DFT results

We ran HSE06 on C10H13N3O6 in P1 and found that its computed E$_g$ is 3.9 eV. When Na2InGaH4 in Amm2 (+2.4% uniaxial strain along [001]) is calculated with LAK, the computed E$_g$ is 1.1 eV. When RbTl$_3$(TeO$_3$)$_2$ in P321, no. 150 is calculated with HSE06, the computed E$_g$ is 3.6 eV. When LiSe8 in C2/m is calculated with HSEsol, the computed E$_g$ is 0.0 eV. When a sheet of HfZrSe3Te in C2/m (3 layers) is calculated with HSE06+D3, the computed E$_g$ is 0.5 eV. We ran HSE06+D3 on BaMgTe$_2$ in I$\bar{4}$2d, no. 122 and found that its computed E$_g$ is 2.1 eV. We ran r2SCAN on Ti2FePdSb2 in I-42d and found that its computed E$_g$ is 0.5 eV. When CuAg$_3$Hg$_2$Si$_2$Se$_4$Te$_4$ in C2, no. 5 is calculated with HSE06, the computed E$_g$ is 1.2 eV. When Pt2Ni3Pb4 in P3m1 (-2.25% biaxial strain in the (0001) plane) is calculated with LDA, the computed E$_g$ is 0.0 eV. We ran r2SCAN on Ti$_2$Zr$_2$O in P4/mmm, no. 123 (keeping the Hf$_2$Zr$_2$O lattice) and found that its computed E$_g$ is 0.0 eV. When ordered Hf$_{1.5}$Zr$_{0.5}$N in P$\bar{3}$m1, no. 164 is calculated with HSE06, the computed E$_g$ is 0.0 eV. We ran HSE06 on K$_2$PaI$_2$Br$_4$ in C2/m, no. 12 and found that its computed E$_g$ is 3.3 eV. We ran r2SCAN on Pt$_2$P$_2$S$_3$ in C2/c, no. 15 and found that its computed E$_g$ is 1.6 eV. When K$_5$IrO$_6$ in C2/m, no. 12 is calculated with HSE06, the computed E$_g$ is 1.4 eV. We ran r2SCAN on Ba4SSe3 in Cmmm (-2.4% biaxial strain in the (100) plane) and found that its computed E$_g$ is 2.3 eV. We ran HSE06 on Rb$_2$MnS$_2$ in Ibam, no. 72 and found that its computed E$_g$ is 3.5 eV.